Simulation summary

crystal & symmetry & theory & remark & magnetic moment per formula unit [μB] \\
\hline
SnV$_3$Ge$_4$ & P-43m & DFT (r2SCAN) & another spin order may be lower & 2.99 \\
PaURh$_2$ & F-43m & DFT (r2SCAN) & - & 1.2 \\